{"formula": "Hf2Mn4Al3 intermetallic", "sg": "P-3m1, #164", "xc": "PBEsol+DMFT", "electronic heat capacity coefficient γ [mJ/(mol K²)]": 84.420}
{"formula": "La3Rh2PtSn3 intermetallic", "sg": "P-62m, #189", "case": "(10-10) facet, 6.5 Å film", "xc": "PBEsol+DMFT", "electronic heat capacity coefficient γ [mJ/(mol K²)]": 17.064}
{"formula": "Co5Cu7 intermetallic", "sg": "Cmmm, #65", "xc": "PBEsol+DMFT", "electronic heat capacity coefficient γ [mJ/(mol K²)]": 165.2}
{"formula": "VFeCoGa intermetallic", "sg": "F-43m, #216", "xc": "PBEsol+DMFT", "electronic heat capacity coefficient γ [mJ/(mol K²)]": 26.804}
{"formula": "Co3CuAl3 intermetallic", "sg": "R3m, #160", "xc": "PBEsol+DMFT", "electronic heat capacity coefficient γ [mJ/(mol K²)]": 56.749}
{"formula": "iron silicide FeSi", "sg": "P2_1/c, #14", "case": "-0.8% uniaxial strain along [100]", "xc": "PBEsol+DMFT", "electronic heat capacity coefficient γ [mJ/(mol K²)]": 9.876, "measured": "FeSi (cubic, P213): Sommerfeld coefficient 5.1 mJ/(mol K²) (linear term below 0.1 K, from defect-induced carriers)"}
{"formula": "PdRh2Al3", "sg": "P-3m1", "xc": "PBEsol+DMFT", "electronic heat capacity coefficient γ [mJ/(mol K²)]": 8.454}
{"formula": "Pt8Ni intermetallic", "sg": "I4/mmm, #139", "case": "(001) facet, 3.9 Å film", "xc": "PBEsol+DMFT", "electronic heat capacity coefficient γ [mJ/(mol K²)]": 36.738}
{"formula": "RuCrIr6 intermetallic", "sg": "P4/mmm, #123", "xc": "PBEsol+DMFT", "remark": "not the ground state", "electronic heat capacity coefficient γ [mJ/(mol K²)]": 26.664}
{"formula": "Sr2PtCoSi2", "sg": "P-4m2", "case": "-0.8% biaxial strain in the (001) plane", "xc": "PBEsol+DMFT", "electronic heat capacity coefficient γ [mJ/(mol K²)]": 7.968}
{"formula": "NbIr3 intermetallic", "sg": "Pm-3m, #221", "xc": "PBEsol+DMFT", "electronic heat capacity coefficient γ [mJ/(mol K²)]": 3.412}
{"formula": "YRuIr intermetallic", "sg": "Imma, #74", "case": "+3% biaxial strain in the (001) plane, other dimensions held", "xc": "PBEsol+DMFT", "electronic heat capacity coefficient γ [mJ/(mol K²)]": 9.348}
{"formula": "Ru5Rh3 intermetallic", "sg": "Im-3m, #229", "xc": "PBEsol+DMFT", "electronic heat capacity coefficient γ [mJ/(mol K²)]": 71.944}
{"formula": "titanium vanadium tin sulfide TiVSn2S8", "sg": "P-3m1, #164", "case": "-1.2% biaxial strain in the (0001) plane", "xc": "PBEsol+DMFT", "electronic heat capacity coefficient γ [mJ/(mol K²)]": 36.40}
{"formula": "ScZrCo2", "sg": "Cmmm", "xc": "PBEsol+DMFT", "electronic heat capacity coefficient γ [mJ/(mol K²)]": 16.308}
{"formula": "calcium ruthenium silicide CaRuSi3", "sg": "Cmmm, #65", "xc": "PBEsol+DMFT", "electronic heat capacity coefficient γ [mJ/(mol K²)]": 6.080}
{"formula": "WNi2 intermetallic", "sg": "Immm, #71", "xc": "PBEsol+DMFT", "electronic heat capacity coefficient γ [mJ/(mol K²)]": 4.887}
{"formula": "NbRh2Hg intermetallic", "sg": "Fmmm, #69", "xc": "PBEsol+DMFT", "electronic heat capacity coefficient γ [mJ/(mol K²)]": 4.500}
{"formula": "Pt2CoNi intermetallic", "sg": "C2/m, #12", "xc": "PBEsol+DMFT", "electronic heat capacity coefficient γ [mJ/(mol K²)]": 111.84}
{"formula": "WCoNi2 intermetallic", "sg": "I4/mmm, #139", "xc": "PBEsol+DMFT", "electronic heat capacity coefficient γ [mJ/(mol K²)]": 7.460}
{"formula": "HfZrVTe6", "sg": "R3", "xc": "PBEsol+DMFT", "electronic heat capacity coefficient γ [mJ/(mol K²)]": 63.090}
{"formula": "molybdenum telluride MoTe2", "sg": "P2_1/m, #11", "case": "2D sheet, 1 layer", "xc": "PBEsol+DMFT", "electronic heat capacity coefficient γ [mJ/(mol K²)]": 1.779}
{"formula": "Mn3Co5 intermetallic", "sg": "Pmm2, #25", "xc": "PBEsol+DMFT", "electronic heat capacity coefficient γ [mJ/(mol K²)]": 43.160}
{"formula": "CoPt4Ni intermetallic", "sg": "P4/mmm, #123", "xc": "PBEsol+DMFT", "electronic heat capacity coefficient γ [mJ/(mol K²)]": 69.30}